Calculated properties

* Cd$_5$Hg$_2$Se$_7$ (R3m): Stillinger-Weber (force field) lowest zone-centre optic mode frequency (negative when imaginary) 25.43 cm-1
* ScZr$_2$Cu (I4/mmm): r2SCAN meta-GGA Sc atomic magnetic moment μ(Sc) 0.05 μ_B
* NiRh$_3$ (I4/mmm): r2SCAN+SOC spin magnetization 0.39 T
* CsKHfS$_3$ (C2/c): r2SCAN+rVV10 ΔH$_f$ -1.7 eV/atom
* Ag$_5$BiS$_4$ (Immm): r2SCAN meta-GGA electron m* (∥ a) 0.16 mₑ, electron effective mass along [010] 0.38 mₑ, electron effective mass along the c axis 16 mₑ
* Pr$_2$Mo$_2$C$_3$ (P2$_1$/c): r2SCAN meta-GGA imaginary part of the dielectric constant due to interband transitions at 0.5 eV 48, imaginary part of the dielectric constant due to interband transitions at 0.75 eV 34, imaginary part of the dielectric constant due to interband transitions at 1 eV 29, imaginary part of the dielectric constant due to interband transitions at 1.25 eV 22, imaginary part of the dielectric constant due to interband transitions at 1.5 eV 20, imaginary part of the dielectric constant due to interband transitions at 2 eV 16
* Sc$_4$Cu$_2$AuZn (R-3m): r2SCAN meta-GGA N(E$_F$) 0.70 per eV per atom
* Hf6NiGa2 (P-62m): r2SCAN meta-GGA 11 component of the elastic stiffness tensor in Voigt notation 220 GPa, 12 component of the elastic stiffness tensor in Voigt notation 84.9 GPa, 13 component of the elastic stiffness tensor in Voigt notation 85.1 GPa, 33 component of the elastic stiffness tensor in Voigt notation 209 GPa, 44 component of the elastic stiffness tensor in Voigt notation 84.2 GPa
* SrLa3Al8 (R3m): r2SCAN meta-GGA number of electrons in occupied 5d states per La atom 2.4, occupied La 5d band center relative to the Fermi level -2.04 eV, number of electrons in occupied 4f states per La atom 0.2, occupied La 4f band center relative to the Fermi level -1.34 eV, number of electrons in occupied 3p states per Al atom 2.1, occupied Al 3p band center relative to the Fermi level -2.73 eV
* Ti$_2$MnCo (P4/mmm): r2SCAN meta-GGA EFG tensor eigenvalue V$_{zz}$ for Ti 1.19 ×10²¹ V/m², Ti-site field-gradient asymmetry parameter 0.49, Ti quadrupolar coupling constant C$_Q$ (absolute value) 7.10 MHz, highest nuclear quadrupole resonance frequency of titanium 1.48 MHz, EFG tensor eigenvalue V$_{zz}$ for Mn -2.96 ×10²¹ V/m², Mn-site field-gradient asymmetry parameter 0.00
* AlB2-type HfB2 (P6/mmm), dilute Si solute: r2SCAN meta-GGA (remark: it replaces B) enthalpy of solution at saturation 2.07 eV, relaxation volume ΔV$_{rel}$ 8.7 Å³ per solute atom
* Pt2Mo-type MoNi$_2$: r2SCAN meta-GGA average QTAIM atomic volume of Mo 13.3 Å3, average QTAIM atomic volume of Ni 11.4 Å3
* Ti$_3$Mn$_3$C (Fd-3m): r2SCAN meta-GGA density ρ 5.62 g/cm^3, E$_{coh}$ 4.84 eV/atom, Fermi-level density of states 0.62 per eV per atom
* NiAuSb$_2$ (P-3m1): r2SCAN meta-GGA average QTAIM atomic volume of Ni 12.9 Å3, average QTAIM atomic volume of Au 22.6 Å3, average QTAIM atomic volume of Sb 23.0 Å3
* Ru$_4$IrGa$_5$ (P4/mmm): r2SCAN meta-GGA average QTAIM atomic volume of Ru 16.1 Å3, average QTAIM atomic volume of Ir 18.2 Å3, average QTAIM atomic volume of Ga 10.5 Å3
* calcium monocarboaluminate (Ca$_4$Al$_2$(CO$_3$)(OH)$_{12}$·5H$_2$O): HSE06 hybrid DFT ε$_{inf}$ 2.42, optical index n 1.56, n$_{max}$ − n$_{min}$ 0.029, normal-incidence reflectance below the band gap 0.047, α$_{el}$ 31.8 Å³ per formula unit
* LaZnGa$_4$ (Cmcm): r2SCAN meta-GGA small-sphere absorption in water over the 400–700 nm range 11 μm²/μm³, small-sphere absorption in water over the 700–1350 nm range 2.8 μm²/μm³
* Ag$_3$PuBr$_7$ (Cm): r2SCAN+U volume 35 Å^3/atom
* Sc$_4$Ir$_7$Si$_6$ (Im-3m): r2SCAN meta-GGA R(450 nm) 50 %, R(550 nm) 50 %, R(633 nm) 46 %, R(650 nm) 45 %
* RbK₂Te₃ (Cmcm): r2SCAN+rVV10 Bader partial charge averaged over Rb sites 0.79 e, Bader partial charge averaged over K sites 0.79 e, Bader partial charge averaged over Te sites -0.79 e
* SrLa$_3$Mn$_3$CrO$_{12}$ (R3): r2SCAN+U shifted to the HSE06 gap static refractive index n(0) 3.00, ε$_{inf}$ 8.98, index of refraction at 589 nm 1.93, static electronic birefringence 0.206, birefringence at a wavelength of 589 nm 0.781, lowest photon energy with direct absorption coefficient α$_{dir}$ ≥ 1 μm⁻¹ 1.17 eV
* CoRh$_2$Se$_4$ (C2/m): HSE06 hybrid DFT hole effective mass 0.52 mₑ, smallest eigenvalue of the hole effective mass tensor 0.32 mₑ, hole effective mass along the heaviest direction 0.76 mₑ, density of states effective mass of holes 0.56 mₑ, effective DOS N$_v$ (T = 300 K) 1e+19 cm^-3
* cubic indium phosphide (100) grown on tetragonal thorium oxytelluride (001): r2SCAN+rVV10 with HSE06 band edges valence-band offset (InP minus ThOTe) 0.446 eV, conduction-band offset (InP minus ThOTe) 1.29 eV
* Cs$_2$KLa$_3$TeSe$_5$ (Cm): r2SCAN meta-GGA volume 37 Å^3/atom